Simulation summary

Crystal; Symmetry; Theory; Volume by a learned potential, on a structure that it relaxed and DFT didn't [Å³ per atom]; Formation energy by a learned potential, on a structure that it relaxed and DFT didn't [eV per atom]; Energy above rivals by a learned potential, on a structure that it relaxed and DFT didn't [meV per atom]
CrTiTe2; P-3m1; a learned potential, on a structure that the potential relaxed and DFT didn't; 22.28; -0.459; 139
Ga3O4; Cm; a learned potential, on a structure that the potential relaxed and DFT didn't; 11.73; -2.023; 147